Ca6RhGa2 (P-62m, #189); DFT (r2SCAN); imaginary dielectric function ε2 (interband only) at 0.5 eV: 61; imaginary dielectric function ε2 (interband only) at 0.75 eV: 45; imaginary dielectric function ε2 (interband only) at 1 eV: 34; imaginary dielectric function ε2 (interband only) at 1.25 eV: 25; imaginary dielectric function ε2 (interband only) at 1.5 eV: 30; imaginary dielectric function ε2 (interband only) at 2 eV: 13
SrIn3 (P6_3/mmc, #194); DFT (r2SCAN); imaginary dielectric function ε2 (interband only) at 3 eV: 9.3; imaginary dielectric function ε2 (interband only) at 5 eV: 4.4
Ga2SnSb (I-42d, #122); r2SCAN+rVV10; imaginary dielectric function ε2 (interband only) at 3 eV: 12; imaginary dielectric function ε2 (interband only) at 5 eV: 9.9